First-principles data

Crystal, Space group, Functional, D(E_F) [per eV per atom]
AlLa2Mg, Fm-3m, r²SCAN, 0.74
HfNb2Ti, F-43m, r²SCAN, 1.19
Au4GaIn2, Cmcm, r²SCAN, 0.33
CuGaPdPt, Pmmm, r²SCAN, 0.17
CoSc4Zn, C2/c, r²SCAN, 0.72
Mg2Pd4SnBi, R-3m, r²SCAN, 0.33
Fe5Ni2, I4/mmm, r²SCAN, 0.83
MgNi3Sn3, R-3, r²SCAN, 0.32